Computed values

r2SCAN run on Li4RhIn intermetallic in P21/m finished: ε2^inter(3 eV) = 7.6, ε2^inter(5 eV) = 2.4
r2SCAN run on DyAuAl intermetallic in Pnma finished: ε2^inter(3 eV) = 8.8, ε2^inter(5 eV) = 8.5